First-principles data

We ran r²SCAN shifted to the HSE06 gap on SnAg2GeS4 [No. 40] and found that its calculated onset above band gap is 0.03 eV, its onset of direct absorption at 10 per μm is 2.77 eV, its direct absorption at 589 nm is 0.00 per μm and its efficiency of an ideal solar cell 0.5 μm thick by direct absorption is 14.2 %.

We ran r²SCAN+rVV10 shifted to the HSE06 gap on Cs5CoO2Te [P4/mmm] and found that its calculated onset above band gap is 0.03 eV, its onset of direct absorption at 10 per μm is 2.08 eV, its direct absorption at 589 nm is 13 per μm and its efficiency of an ideal solar cell 0.5 μm thick by direct absorption is 16.4 %.

When SnZrTe4 [No. 36] is calculated with r²SCAN+rVV10 shifted to the HSE06 gap, the calculated onset above band gap is 0.46 eV, the onset of direct absorption at 10 per μm is 1.50 eV, the direct absorption at 589 nm is 20 per μm and the efficiency of an ideal solar cell 0.5 μm thick by direct absorption is 14.3 %.

We ran r²SCAN+rVV10 shifted to the HSE06 gap on C32H16Cl2GeN8 [No. 2] and found that its calculated onset above band gap is 0.03 eV, its onset of direct absorption at 10 per μm is 1.38 eV and its direct absorption at 589 nm is 0.00 per μm.

We ran r²SCAN+rVV10 shifted to the HSE06 gap on Ca3TeSe2 [No. 164] and found that its calculated onset above band gap is 0.92 eV, its onset of direct absorption at 10 per μm is 3.74 eV, its direct absorption at 589 nm is 0.00 per μm and its efficiency of an ideal solar cell 0.5 μm thick by direct absorption is 1.8 %.

We ran r²SCAN shifted to the HSE06 gap on Nb6LaK2Cl18 [No. 148] and found that its calculated onset above band gap is 0.05 eV, its onset of direct absorption at 10 per μm is 1.81 eV and its efficiency of an ideal solar cell 0.5 μm thick by direct absorption is 14.8 %.

When Li3BaSb2 [C2/m] is calculated with r²SCAN+rVV10 shifted to the HSE06 gap, the calculated onset above band gap is 0.72 eV, the onset of direct absorption at 10 per μm is 1.93 eV, the direct absorption at 589 nm is 12 per μm and the efficiency of an ideal solar cell 0.5 μm thick by direct absorption is 7.5 %.

We ran r²SCAN+rVV10 shifted to the HSE06 gap on Y2OCl3 [No. 12] and found that its calculated onset above band gap is 0.00 eV, its onset of direct absorption at 10 per μm is 1.83 eV and its efficiency of an ideal solar cell 0.5 μm thick by direct absorption is 28.4 %.

We ran r²SCAN+rVV10 shifted to the HSE06 gap on TiCeBa3S6 [No. 167] and found that its calculated onset above band gap is 0.10 eV, its onset of direct absorption at 10 per μm is 2.13 eV, its direct absorption at 589 nm is 5.7 per μm and its efficiency of an ideal solar cell 0.5 μm thick by direct absorption is 16.2 %.

When VIBr3 [No. 31] is calculated with r²SCAN+U+rVV10 shifted to the HSE06 gap, the calculated onset above band gap is 0.16 eV, the onset of direct absorption at 10 per μm is 1.90 eV, the direct absorption at 589 nm is 0.44 per μm and the efficiency of an ideal solar cell 0.5 μm thick by direct absorption is 21.3 %.

We ran r²SCAN shifted to the HSE06 gap on Ag5LaS4 [No. 12] and found that its calculated onset above band gap is 0.07 eV, its onset of direct absorption at 10 per μm is 2.61 eV, its direct absorption at 589 nm is 7.0 per μm and its efficiency of an ideal solar cell 0.5 μm thick by direct absorption is 29.9 %.

When Sr6AsN2Cl3 [No. 12] is calculated with r²SCAN+rVV10 shifted to the HSE06 gap, the calculated onset above band gap is 0.16 eV, the onset of direct absorption at 10 per μm is 3.01 eV, the direct absorption at 589 nm is 0.00 per μm and the efficiency of an ideal solar cell 0.5 μm thick by direct absorption is 9.8 %.

When In2Co2O7 [No. 141] is calculated with r²SCAN+U shifted to the HSE06 gap, the calculated onset above band gap is 0.29 eV, the onset of direct absorption at 10 per μm is 2.54 eV, the direct absorption at 589 nm is 0.70 per μm and the efficiency of an ideal solar cell 0.5 μm thick by direct absorption is 17.1 %.

We ran r²SCAN+rVV10 shifted to the HSE06 gap on Sr3Te2S [No. 139] and found that its calculated onset above band gap is 0.52 eV, its onset of direct absorption at 10 per μm is 3.45 eV, its direct absorption at 589 nm is 0.00 per μm and its efficiency of an ideal solar cell 0.5 μm thick by direct absorption is 5.1 %.

When Na2AgNiO4 [P2/m] is calculated with r²SCAN+U shifted to the HSE06 gap, the calculated onset above band gap is 0.38 eV, the onset of direct absorption at 10 per μm is 2.12 eV, the direct absorption at 589 nm is 9.1 per μm and the efficiency of an ideal solar cell 0.5 μm thick by direct absorption is 18.4 %.

When MnTl2TeO6 [No. 163] is calculated with r²SCAN+U+rVV10 shifted to the HSE06 gap, the calculated onset above band gap is 0.67 eV, the onset of direct absorption at 10 per μm is 3.08 eV, the direct absorption at 589 nm is 0.50 per μm and the efficiency of an ideal solar cell 0.5 μm thick by direct absorption is 12.3 %.

We ran r²SCAN+rVV10 shifted to the HSE06 gap on AgLa2NaSe4 [No. 10] and found that its calculated onset above band gap is 0.46 eV, its onset of direct absorption at 10 per μm is 3.17 eV, its direct absorption at 589 nm is 0.00 per μm and its efficiency of an ideal solar cell 0.5 μm thick by direct absorption is 4.9 %.

We ran r²SCAN shifted to the HSE06 gap with spin–orbit coupling on CuYPbTe3 [No. 63] and found that its calculated onset above band gap is 0.65 eV, its onset of direct absorption at 10 per μm is 1.72 eV, its direct absorption at 589 nm is 30 per μm and its efficiency of an ideal solar cell 0.5 μm thick by direct absorption is 13.9 %.

We ran r²SCAN+rVV10 shifted to the HSE06 gap on In2Cu2Te3S [No. 5] and found that its calculated onset above band gap is 0.04 eV, its onset of direct absorption at 10 per μm is 2.02 eV, its direct absorption at 589 nm is 13 per μm and its efficiency of an ideal solar cell 0.5 μm thick by direct absorption is 29.9 %.

When NaScAt4 [P2/m] is calculated with r²SCAN shifted to the HSE06 gap with spin–orbit coupling, the calculated onset above band gap is 0.08 eV, the onset of direct absorption at 10 per μm is 2.50 eV, the direct absorption at 589 nm is 1.6 per μm and the efficiency of an ideal solar cell 0.5 μm thick by direct absorption is 29.1 %.

When C10H6N2O4S2 [P21/c] is calculated with r²SCAN+rVV10 shifted to the HSE06 gap, the calculated onset above band gap is 0.00 eV, the onset of direct absorption at 10 per μm is 1.83 eV and the efficiency of an ideal solar cell 0.5 μm thick by direct absorption is 22.1 %.

We ran r²SCAN shifted to the HSE06 gap on WRaN3 [No. 12] and found that its calculated onset above band gap is 0.09 eV, its onset of direct absorption at 10 per μm is 2.40 eV, its direct absorption at 589 nm is 0.00 per μm and its efficiency of an ideal solar cell 0.5 μm thick by direct absorption is 18.2 %.

When ZnSr2Sb2 [No. 36] is calculated with r²SCAN+rVV10 shifted to the HSE06 gap, the calculated onset above band gap is 0.28 eV, the onset of direct absorption at 10 per μm is 2.23 eV, the direct absorption at 589 nm is 7.1 per μm and the efficiency of an ideal solar cell 0.5 μm thick by direct absorption is 23.5 %.

We ran r²SCAN shifted to the HSE06 gap on CrKGeS3 [No. 11] and found that its calculated onset above band gap is 0.29 eV, its onset of direct absorption at 10 per μm is 2.62 eV, its direct absorption at 589 nm is 8.6 per μm and its efficiency of an ideal solar cell 0.5 μm thick by direct absorption is 23.4 %.

We ran r²SCAN+rVV10 shifted to the HSE06 gap on Ba2KAsO [No. 123] and found that its calculated onset above band gap is 0.04 eV, its onset of direct absorption at 10 per μm is 2.41 eV, its direct absorption at 589 nm is 6.5 per μm and its efficiency of an ideal solar cell 0.5 μm thick by direct absorption is 29.6 %.

We ran r²SCAN+rVV10 shifted to the HSE06 gap on LiHI3 [No. 2] and found that its calculated onset above band gap is 0.27 eV, its onset of direct absorption at 10 per μm is 2.90 eV, its direct absorption at 589 nm is 0.00 per μm and its efficiency of an ideal solar cell 0.5 μm thick by direct absorption is 7.0 %.

When Na4PbSi2Te6 [C2] is calculated with r²SCAN shifted to the HSE06 gap with spin–orbit coupling, the calculated onset above band gap is 0.34 eV, the onset of direct absorption at 10 per μm is 2.42 eV, the direct absorption at 589 nm is 0.00 per μm and the efficiency of an ideal solar cell 0.5 μm thick by direct absorption is 15.4 %.

We ran r²SCAN shifted to the HSE06 gap on Cu3K2RbP2 [No. 166] and found that its calculated onset above band gap is 0.02 eV, its onset of direct absorption at 10 per μm is 2.45 eV, its direct absorption at 589 nm is 1.2 per μm and its efficiency of an ideal solar cell 0.5 μm thick by direct absorption is 20.3 %.

When WScO4 [No. 65] is calculated with r²SCAN+U shifted to the HSE06 gap, the calculated onset above band gap is 1.72 eV, the onset of direct absorption at 10 per μm is 3.79 eV, the direct absorption at 589 nm is 0.20 per μm and the efficiency of an ideal solar cell 0.5 μm thick by direct absorption is 4.9 %.

When PaLi2K2Te4 [No. 12] is calculated with r²SCAN+rVV10 shifted to the HSE06 gap, the calculated onset above band gap is 0.85 eV, the onset of direct absorption at 10 per μm is 3.46 eV, the direct absorption at 589 nm is 0.00 per μm and the efficiency of an ideal solar cell 0.5 μm thick by direct absorption is 6.4 %.

When CdAs2 [No. 98] is calculated with r²SCAN+rVV10 shifted to the HSE06 gap, the calculated onset above band gap is 0.82 eV, the onset of direct absorption at 10 per μm is 2.15 eV, the direct absorption at 589 nm is 9.1 per μm and the efficiency of an ideal solar cell 0.5 μm thick by direct absorption is 13.7 %.

When TiFe2Li3O6 [No. 2] is calculated with r²SCAN+U shifted to the HSE06 gap, the calculated onset above band gap is 0.01 eV, the onset of direct absorption at 10 per μm is 1.77 eV, the direct absorption at 589 nm is 0.20 per μm and the efficiency of an ideal solar cell 0.5 μm thick by direct absorption is 19.9 %.